DFT results

HfZr2PtAu2Al3 (space group Amm2) / HSE06 / bulk modulus 155 GPa
La₃YO₆ (space group R3̄), point defect F_O, Wyck. 18f, x/a = 0.03, y/b = 0.21, z/c = 0.41 / r2SCAN with HSE06 band edges / number of unpaired electrons in the +1 charge state 0.00 / number of unpaired electrons in the 0 charge state 1
Ni₈Ir₁₅Au₄ (space group C2/m) / r2SCAN (remark: the magnetic order is undecided) / site magnetic moment (max.) 0.78 Bohr magnetons / magnetisation μ_0M 0.20 T / magnitude of the spin polarization at the Fermi level 27 % / energy change from FM to the most stable non-FM ordering 0.0 meV per magnetic atom
EuRhF₆ (space group Fm3̄m) / r2SCAN / average volume of europium atoms by Bader partitioning 16.1 Å^3 / average volume of rhodium atoms by Bader partitioning 11.7 Å^3 / average volume of fluorine atoms by Bader partitioning 16.4 Å^3
InAlBi₂ (space group Pmmn) / r2SCAN (remark: without LO-TO splitting) / highest Γ-point phonon frequency 204 cm⁻¹
GeAsSe (space group Pnna), ε_biax = +3% in the (001) plane / PET-MAD-S 1.6+D3(BJ) (machine-learned potential) / lowest zone-center optical phonon frequency (negative if imaginary) 25.65 cm⁻¹
TlCdFCl₂ (space group P2₁/m) / DD-PBE0 / calculated smallest direct gap 5.651 eV
SrLa₂Re₄O₁₂ (space group Pm) / HSE06 / site magnetic moment (max.) 1.20 Bohr magnetons / magnetisation μ_0M 0.00 T / energy change from FM to the most stable non-FM ordering -414 meV per magnetic atom